First-principles data

NiTi₃V₂(PO₄)₆ (space group R3, No. 146) by r2SCAN+U => mean phonon frequency (Ni) 230 cm-1, mean phonon frequency (Ti) 336 cm-1, mean phonon frequency (V) 227 cm-1, mean phonon frequency (P) 644 cm-1, mean phonon frequency (O) 513 cm-1
DyWO₄Cl (space group C2/m, No. 12) by r²SCAN => mean phonon frequency (Dy) 129 cm-1, mean phonon frequency (W) 207 cm-1, mean phonon frequency (O) 453 cm-1, mean phonon frequency (Cl) 165 cm-1
TlH₂PO₃ (thallium(I) dihydrogen phosphite) (space group Pna2₁, No. 33) by r²SCAN => mean phonon frequency (Tl) 48 cm-1, mean phonon frequency (H) 1505 cm-1, mean phonon frequency (P) 558 cm-1, mean phonon frequency (O) 449 cm-1
Sr₄OI₆ (space group P6₃mc, No. 186) by r2SCAN+rVV10 => mean phonon frequency (Sr) 105 cm-1, mean phonon frequency (O) 328 cm-1, mean phonon frequency (I) 73 cm-1
BaMn₂Sn₂ (space group I4/mmm, No. 139) by r²SCAN => mean phonon frequency 120 cm-1, Debye temperature of the mean phonon frequency 229 K, widest phonon gap 14 cm-1, zero point energy 22.2 meV/atom, isochoric specific heat at 298 K 0.249 J/(g K)
Ca₂BN₂Cl (space group Pnma, No. 62) by r²SCAN => mean phonon frequency (Ca) 205 cm-1, mean phonon frequency (B) 773 cm-1, mean phonon frequency (N) 525 cm-1, mean phonon frequency (Cl) 157 cm-1
stannite copper cobalt tin sulphide by r²SCAN => mean phonon frequency (Cu) 120 cm-1, mean phonon frequency (Co) 175 cm-1, mean phonon frequency (Sn) 138 cm-1, mean phonon frequency (S) 269 cm-1
SrN (strontium mononitride) (space group C2/m, No. 12) by r²SCAN => mean phonon frequency (Sr) 132 cm-1, mean phonon frequency (N) 385 cm-1